First-principles data

When Ca4TiO5 (space group I-4) is calculated with r2SCAN+U, the net spin moment is 0.0 μB per atom.

We ran r2SCAN on Fe5Pb (space group P-3m1) (lattice parameters set to Fe5Ge values) and found that its net spin moment is 2.1 μB per atom.

We ran r2SCAN on LaTaSi (space group P4/nmm) and found that its net spin moment is 0.0 μB per atom.

We ran r2SCAN+U on NiCrO4·H2O (space group C2/c) and found that its net spin moment is 0.0 μB per atom.

When Cr5Si3 (space group I4/mcm) is calculated with r2SCANh (remark: in its own antiferromagnetic order), the net spin moment is 0.0 μB per atom.

We ran r2SCAN+U on Cs2KUF8 (space group I-4m2) and found that its net spin moment is 0.1 μB per atom.

We ran r2SCAN+rVV10 on LiNiBeSi (space group F-43m) and found that its net spin moment is 0.0 μB per atom.

We ran r2SCAN on perovskite SrTaO2N (space group I4/mcm) and found that its net spin moment is 0.0 μB per atom.

We ran r2SCAN on V3PtC (space group Imma) and found that its net spin moment is 0.0 μB per atom.

We ran r2SCAN+SOC on tetragonal perovskite SrRuO3 (space group I4/mcm) (biaxially strained by -1% in the (110) plane) and found that its net spin moment is 0.4 μB per atom. In experiments on unstrained SrRuO3 (GdFeO3-type orthorhombic perovskite, Pnma), the saturation moment per atom is 0.32 μB (approximate).

When Sc2Zr (space group R32) is calculated with r2SCAN, the net spin moment is 0.1 μB per atom.

When SrMn3S4 (space group P2/c) is calculated with r2SCAN, the net spin moment is 0.0 μB per atom.